Calculated properties

magnesium arsenide (MgAs4) (#92) by r2SCAN+rVV10 -> donor level depth E_C − E_D (hydrogenic model) 89.2 meV, a_B* of a hydrogen-like donor 5.7 Å, ε_static (point-charge screening) 14.3
Zn5In4As4Te5 (#44) by r2SCAN+rVV10 -> donor level depth E_C − E_D (hydrogenic model) 6.0 meV, a_B* of a hydrogen-like donor 96.4 Å, ε_static (point-charge screening) 12.4